Computed values

CaHfN2 in R-3m by HSE06 → calculated smallest direct gap 2.33 eV, calculated band gap including spin-orbit coupling 1.40 eV
MnS in P63mc, at the lattice parameters of MgS by HSE06 → highest spin magnetic moment among all atomic sites 4.542 μ_B; vs observed: unstrained MnS (wurtzite, P63mc): ordered moment = 5 μB (for Mn)
Sb2O3 in Pccn, interstitial O, in the growth that favours it most by r2SCAN with HSE06 band edges (remark: further charges may be stable) → energy of formation for net charge 0 with the electron chemical potential at the VBM 1.21 eV, energy of formation for net charge -2 with the electron chemical potential at the VBM 4.37 eV
Rb2Mg2SeS2 in C2/m by r2SCAN+rVV10 → mean atomic volume 28.5 Å^3/atom
MnPt5Zn4 in P4/mmm by rVV10 (remark: without LO-TO splitting) → highest Γ-point phonon frequency 237 cm-1
Al2CTe in I-42d by r²SCAN → peak center of the strongest Raman line 316 cm-1, area percentage of the strongest Raman peak 43, scattering efficiency of the strongest Raman line 1200 ×10⁻⁹ per cm per sr, Raman scattering efficiency dS/dΩ summed over all modes 2900 ×10⁻⁹ per cm per sr, directionally averaged high-frequency permittivity 8.37
RhPt5 in P4/mmm by r²SCAN → plasma frequency ωp 6.40 eV, square root of the mean-square Fermi velocity 3.98 ×10⁵ m/s, product of resistivity and mean free path 5.54 ×10⁻¹⁶ Ω m², min. plasma freq. 5.49 eV, ħω_p (max) 6.81 eV, resistivity scaling figure of merit ρλ for the best axis 4.80 ×10⁻¹⁶ Ω m²
Zr2Ga in I4/mcm, (3 3 2) slab by r²SCAN → γ_surf 1.88 J m⁻²
InAuAs2 in C2/m, biaxially strained by -1.6% in the (001) plane by r²SCAN → mean atomic volume 22.1 Å^3/atom
Li3Gd(BO3)2 in P21/c by r2SCAN shifted to the HSE06 gap → b-axis refractive index at 589 nm 1.63, RI at 589 nm (51° from the c axis) 1.66, refractive index at 589 nm for light polarized at 24° to a 1.67
Sr3Ag2Sn in Cmmm by r²SCAN → calculated band gap including spin-orbit coupling 0.00 eV
YNi4Ga2Al in R-3m by HSE06 → calculated band-gap energy 0.00 eV